First-principles data

- orthorhombic Mn2Pd3Ga in #65: DFT (r2SCAN) resistivity times mean free path along worst axis 32.9 ×10⁻¹⁶ Ω m²
- YFeBN in P4/nmm: DFT (r2SCAN) resistivity times mean free path along worst axis 35.8 ×10⁻¹⁶ Ω m²
- hexagonal CeRu3Si2 in #191: DFT (r2SCAN) resistivity times mean free path along worst axis 35.1 ×10⁻¹⁶ Ω m², spin polarisation of current -52 %
- HfTiRh2 in Cmcm: DFT (r2SCAN) resistivity times mean free path along worst axis 12.9 ×10⁻¹⁶ Ω m²